First-principles data

La2SiO4Se (space group Pbcm) / DFT (r2SCAN) / phonon entropy S_ph(50 K) 19.2 J/(mol K) / phonon entropy S_ph(100 K) 60.0 J/(mol K) / phonon entropy S_ph(200 K) 132.0 J/(mol K) / phonon entropy S_ph(298 K) 188.0 J/(mol K) / phonon entropy S_ph(600 K) 307.2 J/(mol K) / phonon entropy S_ph(1000 K) 404.0 J/(mol K)